Simulation summary

PET-OMat-S (machine-learned potential) gives FeCoPb (space group P6_3/mmc, no. 194) a volume of the conventional unit cell of 92.78 Å³ and a number of atoms in the cell of 6. PET-MAD-S 1.6 (machine-learned potential) predicts that Sn3P4 (space group P6_3/m, no. 176) has a volume of the conventional unit cell of 415.5 Å³, a number of atoms in the cell of 14 and a volume per atom of 29.68 Å³.